First-principles data

DFT-LDA predicts that Au4NiPt3 (R-3m) has a calculated band gap of 0.00 eV.

DD-RSH-CAM with spin-orbit coupling predicts that MgGeTeO6 (P-31c) has a calculated band gap of 6.64 eV.

r²SCAN gives MgO6Ru2 (P-31m) a calculated band gap of 0.79 eV.

HSE predicts that Hg4PbS4Se (R3m) has a calculated band gap of 0.81 eV.